First-principles data

LiIn2SbTe2 in I-4m2, +0.75% (110) biaxial strain by HSE → lowest ω_opt(Γ) (< 0 if imaginary) 41.53 cm^-1